Simulation summary

According to r2SCAN meta-GGA, the CoFe₇(001) surface (P4/mmm) (outermost layer 2 Fe, subsurface 2 Fe and FeCo and, on the other side, outermost layer 2 Fe, subsurface FeCo) has a γ_avg of 2.50 J/m^2 and an average isotropic surface stress (positive = tensile) of 1.8 N/m.
According to r2SCAN meta-GGA, the (0001) surface of YFeCo3B (P6/mmm) (ending in 3 Co over YB2 and, on the other side, ending in YFe2 over 3 Co) has a γ_avg of 2.34 J/m^2 and an average isotropic surface stress (positive = tensile) of 0.6 N/m.
At the r2SCAN meta-GGA level, the (111) surface of YNi4In (F-43m) (ending in half a plane of In over Ni and, on the other side, ending in half a plane of In over 3 Ni) shows a γ_avg of 1.76 J/m^2 and an average isotropic surface stress (positive = tensile) of 1.9 N/m.
According to r2SCAN meta-GGA, the Ta₂Ca₄O₉(001) surface (P2₁/c) (outermost layer half a layer of Ca, subsurface O) has a γ_avg of 1.27 J/m^2, a depth of empty surface states below the conduction band minimum of 1.35 eV and an average isotropic surface stress (positive = tensile) of 0.0 N/m.
At the r2SCAN meta-GGA level, the AlGd₂Ge₂(001) surface (C2/c) (outermost layer Al, subsurface Gd and, on the other side, outermost layer Gd, subsurface 2 Ge) shows a γ_avg of 1.31 J/m^2 and an average isotropic surface stress (positive = tensile) of 1.3 N/m.
According to r2SCAN meta-GGA, the (001) surface of Pd5GaP (P4/mmm) (ending in 2 Pd over P and, on the other side, ending in PdGa over 2 Pd) has a γ_avg of 1.42 J/m^2 and an average isotropic surface stress (positive = tensile) of 1.8 N/m.
At the r2SCAN meta-GGA level, the Al₃Os₂(101) surface (I4/mmm) (outermost layer Al, subsurface Al and Os and, on the other side, outermost layer Al, subsurface Os) shows a γ_avg of 2.85 J/m^2 and an average isotropic surface stress (positive = tensile) of 2.4 N/m.
According to r2SCAN meta-GGA, the ordered AuIn₀.₅Ga₀.₅(101̄) surface (P2₁/m) (outermost layer Au, subsurface In and, on the other side, outermost layer Au, subsurface 2 Ga) has a γ_avg of 0.90 J/m^2 and an average isotropic surface stress (positive = tensile) of -0.7 N/m.
According to r2SCAN meta-GGA, the kappa-phase Mo₄Hf₉Si(0001) surface (outermost layer 3 Hf, subsurface Hf₃Mo₃Si and, on the other side, outermost layer Mo, subsurface 3 Hf) has a γ_avg of 2.55 J/m^2 and an average isotropic surface stress (positive = tensile) of 1.9 N/m.
At the r2SCAN meta-GGA level, the RuNiSc(011) surface (Imma) (outermost layer half a layer of Sc, subsurface Ru and, on the other side, outermost layer half a layer of Sc, subsurface Ni₂Ru) shows a γ_avg of 2.33 J/m^2 and an average isotropic surface stress (positive = tensile) of 2.6 N/m.
At the r2SCAN meta-GGA level, the Al₉Mg₂La(101̄1) surface (R3̄m) (outermost layer Mg, subsurface Al and, on the other side, outermost layer Al, subsurface 2 Al, Al and 2 Al) shows a γ_avg of 0.93 J/m^2 and an average isotropic surface stress (positive = tensile) of 1.5 N/m.
At the r2SCAN meta-GGA level, the Hf₈C₅N₃(0001) surface (R3̄m) (outermost layer CN (out of CN₃), subsurface 4 Hf and, on the other side, outermost layer 2 N (out of CN₃), subsurface 4 Hf) shows a γ_avg of 3.40 J/m^2 and an average isotropic surface stress (positive = tensile) of -1.4 N/m.
According to r2SCAN meta-GGA, the Ti₂Sr₂As₂OF₂(103) surface (I4/mmm) (outermost layer TiO, subsurface As and, on the other side, outermost layer As, subsurface F) has a γ_avg of 0.89 J/m^2 and an average isotropic surface stress (positive = tensile) of 1.5 N/m.
At the r2SCAN meta-GGA level, the MoBa₂O₅(011) surface (P1) (outermost layer O (out of BaO), subsurface O, MoO, Ba (out of BaO) and O) shows a γ_avg of 0.43 J/m^2, an ESS − EV (filled surface states) of 0.25 eV, a depth of empty surface states below the conduction band minimum of 0.11 eV and an average isotropic surface stress (positive = tensile) of 0.3 N/m.
According to r²SCAN+rVV10, the ordered In₀.₂₅Al₀.₇₅Sb(110) surface (P4̄3m) (outermost layer Al₂Sb₂, subsurface InAlSb₂ and, on the other side, outermost layer InAlSb₂, subsurface Al₂Sb₂) has a γ_avg of 0.70 J/m^2, a depth of empty surface states below the conduction band minimum of 0.27 eV and an average isotropic surface stress (positive = tensile) of 0.5 N/m.
At the r2SCAN meta-GGA level, the (110) surface of La3Sn (Pm-3m) (ending in LaSn over 2 La and, on the other side, ending in 2 La over LaSn) shows a γ_avg of 0.95 J/m^2 and an average isotropic surface stress (positive = tensile) of 0.7 N/m.